DFT results

We ran DFT-LDA on hexagonal MoZrS2Te2 (space group P-6m2) and found that its unit cell volume (6 atoms) is 133.7 Å³.
We ran rev-vdW-DF2 on trigonal BiInTlH (space group P3m1) and found that its unit-cell volume is 106.0 Å³ and its number of formula units Z is 1.
We ran MACE-MPA-0 (machine-learned potential) on triclinic Cu2Ag7 (space group P-1) and found that its unit cell volume (Z = 1) is 151.3 Å³.
When tetragonal Zn4CdSe5 (space group I-4m2) is calculated with r2SCAN meta-GGA, the unit cell volume is 477.2 Å³ and the number of formula units Z is 2.